DFT results

When tetragonal Sb1 Si1 Ta1 (P4/nmm) is calculated with r²SCAN, the conventional cell volume is 109.2 Å³ and the number of atoms in the cell is 6.
We ran r²SCAN on monoclinic Li2 Pb2 S3 (C2/m) and found that its conventional cell volume (14 atoms) is 322.7 Å³.
When LiGaGeSe4 (I-4) is calculated with r2SCAN+rVV10, the conventional cell volume is 346.9 Å³ and the number of formula units Z is 2.
When tetragonal Si8 Ta1 W3 (P4/mmm) is calculated with GGA-PBEsol, the conventional cell volume (Z = 1) is 163.2 Å³ and the volume per atom is 13.60 Å³.